Calculated properties

Crystal & Space group & Case & expt. & Theory & Result \\
\hline
LiC2HO2 & P-1 & (010) surface, 4.7 Å film & - & DFT-r2SCAN & surface electron affinity (EA) 3.25 eV \\
hafnium zirconium oxide (HfZr3O8) & P-1, No. 2 & (102) surface plane, 4 O termination above 2 O, from the bulk band edges & - & DFT-HSE06 & surface electron affinity (EA) 1.61 eV \\
Fe1 O4 S1 & Pnma, No. 62 & (100) surface plane, O termination above S and 3 O, from the bulk band edges & - & DFT-HSE06 & surface electron affinity (EA) 4.50 eV \\
Ag3 As1 S4 & P-43n, No. 218 & (100) surface plane, half a layer of Ag termination above 2 S, from the bulk band edges & - & DFT-r2SCAN & surface electron affinity (EA) 4.78 eV \\
lanthanum silver titanium oxide (LaAgTiO4) & P4/nmm, No. 129 & (100) surface plane, LaAgTiO4 termination above LaAgTiO4, from the bulk band edges & - & DFT-r2SCAN & surface electron affinity (EA) 3.51 eV \\
Pb2SSe & P4/nmm & (110) surface, 12.3 Å film & - & DFT-PBEsol & surface electron affinity (EA) 3.37 eV \\
barium palladium sulfide (BaPdS2) & Cmcm, No. 63 & (010) surface plane, Ba termination above 2 S, from the bulk band edges & - & r²SCAN+rVV10 & surface electron affinity (EA) 3.17 eV \\
MgCdZnS3 & Imm2 & (010) surface, 7.9 Å film & - & DFT-r2SCAN & surface electron affinity (EA) 3.61 eV \\
barium iron selenide (BaFe2Se3) & Pm, No. 6 & (100) surface plane, Se termination above Ba, from the bulk band edges & - & r²SCAN+rVV10 & surface electron affinity (EA) 4.28 eV \\
potassium gallium bromide (KGaBr4) & R3c, No. 161 & (11-20) surface plane, half a layer of Br termination above half a layer of Br and K, from the bulk band edges & - & r²SCAN+rVV10 & surface electron affinity (EA) 3.24 eV \\
As1 Cs1 K2 O4 & I-42m, No. 121 & (100) surface plane, 15.9 Å thick & - & DFT-HSE06 & surface electron affinity (EA) 1.66 eV \\
cadmium sulfide (CdS) & R3m, No. 160 & (11-20) surface plane, CdS termination above CdS, from the bulk band edges & CdS (P63mc): surface electron affinity 4.5 eV (approximate value) & DFT-HSE06 & surface electron affinity (EA) 4.49 eV \\
rubidium cobalt chloride (Rb2CoCl4) & Pnma, No. 62 & (101) surface plane, 2 Cl termination above Rb, from the bulk band edges & - & DFT-HSE06 & surface electron affinity (EA) 2.31 eV \\
O8 Pb1 Rb2 Se2 & R-3m, No. 166 & (0001) surface plane, Rb termination above 3 O, from the bulk band edges & - & DFT-r2SCAN & surface electron affinity (EA) 0.55 eV \\
Co1 Cs3 N6 O12 & Fm-3, No. 202 & (100) surface plane, half a layer of Cs termination above 2 O, from the bulk band edges & - & DFT-HSE06 & surface electron affinity (EA) 2.02 eV \\
zinc chloride (ZnCl2) & - & 2D sheet, in-plane εxx = εyy = +0.75% & - & PBEsol+U & electron affinity (EA) 2.88 eV \\
calcium zinc chromium nitride (Ca2ZnCrN4) & Pmn2_1, No. 31 & (110) surface plane, Zn termination above N, from the bulk band edges & - & DFT-r2SCAN & surface electron affinity (EA) 2.48 eV \\
C4H7InO5 & Cmcm & (110) surface, ending in H over 2 H, C, CH, HO2 and C, from the bulk band edges & - & DFT-HSE06 & surface electron affinity (EA) 0.90 eV \\
silver manganese chromium sulfide (Ag2MnCr2S6) & C2/m, No. 12 & (010) surface plane, 10.2 Å thick & - & HISS & surface electron affinity (EA) 4.81 eV \\
copper manganese chromium oxide (CuMnCrO4) & Imma, No. 74 & (011) surface plane, Cu termination above 3 O, from the bulk band edges & - & DFT-r2SCAN & surface electron affinity (EA) 5.49 eV \\
Cu2 Mg1 O8 P2 & P1, No. 1 & (100) surface plane, half a layer of Cu termination above O, O and Cu, from the bulk band edges & - & DFT-HSE06 & surface electron affinity (EA) 3.93 eV \\
rubidium silver carbide (RbAgC2) & P4/mmm, No. 123 & (110) surface plane, 12.6 Å thick & - & DFT-HSE06 & surface electron affinity (EA) 2.05 eV \\
podlesnoite (BaCa2(CO3)2F2) & - & (110) surface plane, half a layer of Ba termination above 2 O, from the bulk band edges & - & DFT-HSE06 & surface electron affinity (EA) -0.47 eV \\
copper gallium aluminum selenide (Cu3GaAl2Se6) & C2, No. 5 & (111) surface plane, 3 Cu termination above 3 Se, 3 Cu, 3 Se and 3 Al, from the bulk band edges & - & DFT-r2SCAN & surface electron affinity (EA) 4.01 eV \\
CaO3 & Aea2 & (100) surface, 11.3 Å film & - & optB88-vdW & surface electron affinity (EA) 2.21 eV \\
AgSiF5 & C2/c & (110) surface, ending in 2 F over Si, from the bulk band edges & - & DFT-HSE06 & surface electron affinity (EA) 3.62 eV \\
lead selenide (Pb2Se5) & P1, No. 1 & (100) surface plane, Se termination above Pb, from the bulk band edges & - & DFT-HSE06 & surface electron affinity (EA) 3.96 eV \\
KNa2FeO3 & Pnma & (110) surface, ending in KFeO over Na4O4, from the bulk band edges & - & r²SCAN+U & surface electron affinity (EA) 0.67 eV \\
scandium aluminum nitride (ScAl5N6) & P31m, No. 157 & (10-10) surface plane, 14.3 Å thick & - & DFT-HSE06 & surface electron affinity (EA) 2.37 eV \\
Ga4 P3 Sb1 & Cm, No. 8 & (010) surface plane, 7.9 Å thick & - & DFT-r2SCAN & surface electron affinity (EA) 4.02 eV \\
tin oxide (Sn3O4) & Pbam, No. 55 & (100) surface plane, 10.9 Å thick & - & DFT-r2SCAN & surface electron affinity (EA) 4.22 eV \\
Zn2Ge3O8 & C2/m & (100) surface, ending in Zn over 4 O, from the bulk band edges & - & DFT-r2SCAN & surface electron affinity (EA) 3.65 eV \\